Crystal & Symmetry & Method & Unit cell volume [Å³] & Number of formula units Z \\
\hline
RuRh2Pt6 & C2/m & r²SCAN & 265.9 & 2 \\